intermetallic Pt6AgZn [P4/mmm, no. 123], +0.5% strain applied along the [100] axis by PET-OMAD-S (machine-learned potential) → total energy per atom referenced to zero strain 0.134 meV/atom, uniaxial normal stress (compression negative) 0.574 GPa
niobium phosphide (Nb3P7) [Cm, no. 8] by r²SCAN → density 5.12 g/cm³, E_compound − E_competing phases 10 meV/atom, cohesive energy per atom 4.98 eV/atom, density of states at the Fermi level 0.11 per eV per atom